1. Ho(CH3ON)2(HCO2)3 (C2, No. 5): DFT-r2SCAN (remark: signs depend on the cell's orientation) piezoelectric strain constant d14 -4.3 pC/N, piezoelectric strain constant d16 0.6 pC/N, piezoelectric strain constant d21 0.7 pC/N, piezoelectric strain constant d22 -5.9 pC/N, piezoelectric strain constant d23 0.7 pC/N, piezoelectric strain constant d25 -8.1 pC/N
2. Sr4F9 (I4/mmm, No. 139): DFT-r2SCAN density 4.39 g/cm³
3. Y2Co2In (Immm), on the lattice of Y2Ir2In: r2SCAN+rVV10 net magnetic moment μ 0.4 μB per atom
4. V2O5 (Pnma, No. 62), N(O), Wyckoff position 4c at (0.07, 0.25, 0.54): r2SCAN+rVV10 with HSE06 band edges (remark: further charges may be stable) unpaired electron number in the q = +3 state 0.00, unpaired electron number in the q = +2 state 1, unpaired electron number in the q = +1 state 0.00, unpaired electron number in the q = -1 state 0.00
5. chalcopyrite CuAlSe2 (I-42d): r2SCAN0 ΔEf -0.9 eV per atom
6. CsNbN2 (Fd-3m), electrons: HSE06+SOC 600 K Seebeck coefficient when doped to 1e+18 carriers per cubic centimeter -540 μV K⁻¹, 600 K Seebeck coefficient when doped to 1e+19 carriers per cubic centimeter -344 μV K⁻¹, 600 K Seebeck coefficient when doped to 1e+20 carriers per cubic centimeter -166 μV K⁻¹, 600 K Seebeck coefficient when doped to 1e+21 carriers per cubic centimeter -75 μV K⁻¹
7. Ti3MoGe2 (P4/mmm): PET-MAD-S 1.6 (machine-learned potential) G_Hill 28.26 GPa, Hill Young's modulus EH 79.31 GPa, elastic stiffness coefficient c11 167.4 GPa, elastic stiffness coefficient c12 154.7 GPa, elastic stiffness coefficient c13 84.25 GPa, elastic stiffness coefficient c33 248.4 GPa
8. Fr2KAmF6 (Fm-3m): DFT-r2SCAN ΔEf -3.3 eV per atom